DFT results

DFT-r2SCAN predicts that cubic CeIr$_{2}$Zn$_{20}$ (Fd-3m) has a number of 5d electrons per cerium atom in filled states of 3.9, a cerium 5d band centre (filled states only, Fermi level at zero) of -2.21 eV, a number of 4f electrons per cerium atom in filled states of 1.1, a cerium 4f band centre (filled states only, Fermi level at zero) of -0.29 eV, a number of 5d electrons per iridium atom in filled states of 8.6 and an iridium 5d band centre (filled states only, Fermi level at zero) of -3.27 eV.

r2SCAN+U gives Fe2InO4 (C2/m) a number of 3d electrons per iron atom in filled states of 5.9, an iron 3d band centre (filled states only, Fermi level at zero) of -6.13 eV, a number of 5s electrons per indium atom in filled states of 0.6, an indium 5s band centre (filled states only, Fermi level at zero) of -7.34 eV, a number of 5p electrons per indium atom in filled states of 0.7 and an indium 5p band centre (filled states only, Fermi level at zero) of -5.70 eV.

r2SCAN+rVV10 gives BaPtBiSb (Cmcm) a number of 6p electrons per bismuth atom in filled states of 3.8, a bismuth 6p band centre (filled states only, Fermi level at zero) of -2.62 eV, a number of 5s electrons per antimony atom in filled states of 1.7, an antimony 5s band centre (filled states only, Fermi level at zero) of -9.73 eV, a number of 5p electrons per antimony atom in filled states of 3.6 and an antimony 5p band centre (filled states only, Fermi level at zero) of -3.66 eV.

DFT-r2SCAN gives tetragonal MgPd$_{15}$In$_{4}$ (P4/mmm) a number of 4d electrons per palladium atom in filled states of 9.4, a palladium 4d band centre (filled states only, Fermi level at zero) of -2.49 eV, a number of 5s electrons per indium atom in filled states of 1.1, an indium 5s band centre (filled states only, Fermi level at zero) of -5.98 eV, a number of 5p electrons per indium atom in filled states of 1.9 and an indium 5p band centre (filled states only, Fermi level at zero) of -3.61 eV.

DFT-r2SCAN gives AgBi2RuO8 (Cmmm) a number of 4d electrons per ruthenium atom in filled states of 5.6, a ruthenium 4d band centre (filled states only, Fermi level at zero) of -4.10 eV, a number of 2p electrons per oxygen atom in filled states of 4.9 and an oxygen 2p band centre (filled states only, Fermi level at zero) of -3.49 eV.

DFT-r2SCAN gives LaPt2Ga2 (I4/mmm) a number of 5d electrons per lanthanum atom in filled states of 1.9, a lanthanum 5d band centre (filled states only, Fermi level at zero) of -2.73 eV, a number of 4f electrons per lanthanum atom in filled states of 0.2, a lanthanum 4f band centre (filled states only, Fermi level at zero) of -1.93 eV, a number of 5d electrons per platinum atom in filled states of 8.9 and a platinum 5d band centre (filled states only, Fermi level at zero) of -3.59 eV.

r2SCAN+rVV10 predicts that monoclinic C$_{4}$H$_{4}$BrKN$_{2}$O$_{3}$ (P2$_{1}$/c) has a number of 2p electrons per nitrogen atom in filled states of 3.9, a barycentre of the filled part of the N 2p band referenced to the valence band edge E$_{v}$ of -6.39 eV, a number of 1s electrons per hydrogen atom in filled states of 0.6, a barycentre of the filled part of the H 1s band referenced to the valence band edge E$_{v}$ of -6.37 eV, a number of 4p electrons per bromine atom in filled states of 5.7 and a barycentre of the filled part of the Br 4p band referenced to the valence band edge E$_{v}$ of -0.38 eV.

DFT-r2SCAN predicts that monoclinic Pt$_{3}$CuZn$_{6}$ (P2$_{1}$/m) has a number of 5d electrons per platinum atom in filled states of 9.4, a platinum 5d band centre (filled states only, Fermi level at zero) of -3.56 eV, a number of 3d electrons per copper atom in filled states of 9.8, a copper 3d band centre (filled states only, Fermi level at zero) of -3.22 eV, a number of 3d electrons per zinc atom in filled states of 10 and a zinc 3d band centre (filled states only, Fermi level at zero) of -7.70 eV.

DFT-r2SCAN predicts that AgNO3 (R3m) has a number of 4d electrons per silver atom in filled states of 9.9, a barycentre of the filled part of the Ag 4d band referenced to the valence band edge E$_{v}$ of -1.29 eV, a number of 2p electrons per nitrogen atom in filled states of 1.8, a barycentre of the filled part of the N 2p band referenced to the valence band edge E$_{v}$ of -8.54 eV, a number of 2p electrons per oxygen atom in filled states of 4.5 and a barycentre of the filled part of the O 2p band referenced to the valence band edge E$_{v}$ of -4.07 eV.

DFT-r2SCAN predicts that orthorhombic SrAgGa$_{4}$ (Cmcm) has a number of 4d electrons per silver atom in filled states of 9.7, a silver 4d band centre (filled states only, Fermi level at zero) of -5.68 eV, a number of 4s electrons per gallium atom in filled states of 1.3, a gallium 4s band centre (filled states only, Fermi level at zero) of -5.88 eV, a number of 4p electrons per gallium atom in filled states of 2.2 and a gallium 4p band centre (filled states only, Fermi level at zero) of -3.09 eV.

DFT-r2SCAN gives PdAgAuIn (F-43m) a number of 5s electrons per indium atom in filled states of 1.2, an indium 5s band centre (filled states only, Fermi level at zero) of -6.37 eV, a number of 5p electrons per indium atom in filled states of 2.4 and an indium 5p band centre (filled states only, Fermi level at zero) of -3.65 eV.

r2SCAN+rVV10 predicts that rhombohedral KTbS$_{2}$ (R-3m) has a number of 3p electrons per potassium atom in filled states of 6.0, a barycentre of the filled part of the K 3p band referenced to the valence band edge E$_{v}$ of -12.71 eV, a number of 5d electrons per terbium atom in filled states of 1.8, a number of 3p electrons per sulfur atom in filled states of 4.9 and a barycentre of the filled part of the S 3p band referenced to the valence band edge E$_{v}$ of -1.44 eV.

DFT-r2SCAN gives KAg3F4 (Pm-3n) a number of 3p electrons per potassium atom in filled states of 6.0, a barycentre of the filled part of the K 3p band referenced to the valence band edge E$_{v}$ of -12.61 eV, a number of 4d electrons per silver atom in filled states of 9.9, a barycentre of the filled part of the Ag 4d band referenced to the valence band edge E$_{v}$ of -2.12 eV, a number of 2p electrons per fluorine atom in filled states of 5.7 and a barycentre of the filled part of the F 2p band referenced to the valence band edge E$_{v}$ of -4.31 eV.

DFT-r2SCAN gives tetragonal lanthanum aluminum germanide (I4$_{1}$md) a number of 4s electrons per germanium atom in filled states of 1.2, a germanium 4s band centre (filled states only, Fermi level at zero) of -9.47 eV, a number of 4p electrons per germanium atom in filled states of 3.0 and a germanium 4p band centre (filled states only, Fermi level at zero) of -3.15 eV.

r2SCAN+rVV10 predicts that hexagonal BaAuBi (P6$_{3}$/mmc) has a number of 6p electrons per bismuth atom in filled states of 4.4 and a bismuth 6p band centre (filled states only, Fermi level at zero) of -2.50 eV.

DFT-r2SCAN gives tetragonal BaY$_{2}$PtO$_{5}$ (P4/mbm) a number of 2p electrons per oxygen atom in filled states of 5.0 and a barycentre of the filled part of the O 2p band referenced to the valence band edge E$_{v}$ of -2.99 eV.

r2SCAN+U gives monoclinic SrCuTeO$_{5}$ (C2/c) a number of 3d electrons per copper atom in filled states of 9.2, a barycentre of the filled part of the Cu 3d band referenced to the valence band edge E$_{v}$ of -3.36 eV, a number of 5s electrons per tellurium atom in filled states of 0.7, a barycentre of the filled part of the Te 5s band referenced to the valence band edge E$_{v}$ of -9.73 eV, a number of 5p electrons per tellurium atom in filled states of 1.2 and a barycentre of the filled part of the Te 5p band referenced to the valence band edge E$_{v}$ of -5.58 eV.

DFT-r2SCAN gives Sr2Sb2O5 (Pnma) a number of 5s electrons per antimony atom in filled states of 1.4, a barycentre of the filled part of the Sb 5s band referenced to the valence band edge E$_{v}$ of -6.43 eV, a number of 5p electrons per antimony atom in filled states of 1.7, a barycentre of the filled part of the Sb 5p band referenced to the valence band edge E$_{v}$ of -3.51 eV, a number of 2p electrons per oxygen atom in filled states of 5.1 and a barycentre of the filled part of the O 2p band referenced to the valence band edge E$_{v}$ of -2.64 eV.

DFT-r2SCAN gives V4InC3 (P63/mmc) a number of 2p electrons per carbon atom in filled states of 3.3 and a carbon 2p band centre (filled states only, Fermi level at zero) of -4.57 eV.

r2SCAN+U predicts that monoclinic RbPb$_{2}$NpI$_{8}$ (P2/m) has a number of 4p electrons per rubidium atom in filled states of 6.0, a barycentre of the filled part of the Rb 4p band referenced to the valence band edge E$_{v}$ of -10.04 eV, a number of 6s electrons per lead atom in filled states of 2.0, a barycentre of the filled part of the Pb 6s band referenced to the valence band edge E$_{v}$ of -7.23 eV, a number of 6p electrons per lead atom in filled states of 1.5 and a number of 6d electrons per neptunium atom in filled states of 1.8.

DFT-r2SCAN predicts that tetragonal K$_{3}$CmF$_{8}$ (I4/mmm) has a number of 3p electrons per potassium atom in filled states of 6.0, a barycentre of the filled part of the K 3p band referenced to the valence band edge E$_{v}$ of -9.40 eV, a number of electrons in occupied 6d states per curium atom of 1.2, an occupied Cm 6d band center relative to the VBM of -2.75 eV, a number of electrons in occupied 5f states per curium atom of 6.5 and an occupied Cm 5f band center relative to the VBM of -2.05 eV.

DFT-r2SCAN gives cubic YTiFe$_{4}$ (F-43m) a number of 4d electrons per yttrium atom in filled states of 2.5, an yttrium 4d band centre (filled states only, Fermi level at zero) of -2.29 eV, a number of 3d electrons per titanium atom in filled states of 2.8, a titanium 3d band centre (filled states only, Fermi level at zero) of -1.65 eV, a number of 3d electrons per iron atom in filled states of 6.7 and an iron 3d band centre (filled states only, Fermi level at zero) of -2.47 eV.

DFT-r2SCAN predicts that monoclinic Ta$_{2}$Cr$_{4}$Ge$_{3}$C$_{3}$ (C2/c) has a number of 5d electrons per tantalum atom in filled states of 3.9, a tantalum 5d band centre (filled states only, Fermi level at zero) of -4.04 eV, a number of 3d electrons per chromium atom in filled states of 5.1, a chromium 3d band centre (filled states only, Fermi level at zero) of -2.75 eV, a number of 4s electrons per germanium atom in filled states of 1.4 and a germanium 4s band centre (filled states only, Fermi level at zero) of -9.34 eV.

DFT-r2SCAN gives TiFeCo6 (P4/mmm) a number of 3d electrons per titanium atom in filled states of 3.0, a titanium 3d band centre (filled states only, Fermi level at zero) of -2.69 eV, a number of 3d electrons per iron atom in filled states of 6.7, an iron 3d band centre (filled states only, Fermi level at zero) of -3.11 eV, a number of 3d electrons per cobalt atom in filled states of 7.8 and a cobalt 3d band centre (filled states only, Fermi level at zero) of -2.65 eV.

DFT-r2SCAN gives monoclinic Sr$_{2}$Fe$_{2}$Ge$_{2}$C (C2/m) a number of 3d electrons per iron atom in filled states of 6.8, an iron 3d band centre (filled states only, Fermi level at zero) of -2.55 eV, a number of 4s electrons per germanium atom in filled states of 1.6, a germanium 4s band centre (filled states only, Fermi level at zero) of -8.55 eV, a number of 4p electrons per germanium atom in filled states of 3.5 and a germanium 4p band centre (filled states only, Fermi level at zero) of -2.36 eV.

DFT-r2SCAN predicts that Au6Zn2Ge (C2/m) has a number of 4p electrons per germanium atom in filled states of 3.0 and a germanium 4p band centre (filled states only, Fermi level at zero) of -4.22 eV.

r2SCAN+U gives Ba4Mn3AmO12 (R-3m) a number of 5f electrons per americium atom in filled states of 5.9, a barycentre of the filled part of the Am 5f band referenced to the valence band edge E$_{v}$ of -1.15 eV, a number of 2p electrons per oxygen atom in filled states of 5.0 and a barycentre of the filled part of the O 2p band referenced to the valence band edge E$_{v}$ of -2.76 eV.

r2SCAN+rVV10 gives orthorhombic K$_{2}$InTe$_{2}$ (Cmc2$_{1}$) a number of 3p electrons per potassium atom in filled states of 6.0, a potassium 3p band centre (filled states only, Fermi level at zero) of -15.14 eV, a number of 5s electrons per indium atom in filled states of 1.5, an indium 5s band centre (filled states only, Fermi level at zero) of -5.13 eV, a number of 5p electrons per indium atom in filled states of 1.7 and a number of 5s electrons per tellurium atom in filled states of 1.8.

DFT-r2SCAN predicts that cubic LaCu$_{4}$Ag (F-43m) has a number of 4d electrons per silver atom in filled states of 9.7 and a silver 4d band centre (filled states only, Fermi level at zero) of -5.00 eV.

DFT-r2SCAN gives rhombohedral Cu$_{6}$Au$_{12}$Ge (R-3) a number of 4p electrons per germanium atom in filled states of 2.9 and a germanium 4p band centre (filled states only, Fermi level at zero) of -4.37 eV.

DFT-r2SCAN predicts that MnNiSi2 (P21) has a number of 3d electrons per manganese atom in filled states of 6.1, a manganese 3d band centre (filled states only, Fermi level at zero) of -2.21 eV, a number of 3d electrons per nickel atom in filled states of 8.9, a nickel 3d band centre (filled states only, Fermi level at zero) of -2.90 eV, a number of 3p electrons per silicon atom in filled states of 2.9 and a silicon 3p band centre (filled states only, Fermi level at zero) of -5.16 eV.

DFT-r2SCAN gives orthorhombic Ba$_{4}$Pt$_{3}$Ge (Pmm2) a number of 5p electrons per barium atom in filled states of 6.0, a barium 5p band centre (filled states only, Fermi level at zero) of -13.83 eV, a number of 5d electrons per platinum atom in filled states of 9.4, a platinum 5d band centre (filled states only, Fermi level at zero) of -2.65 eV, a number of 4s electrons per germanium atom in filled states of 1.7 and a germanium 4s band centre (filled states only, Fermi level at zero) of -8.16 eV.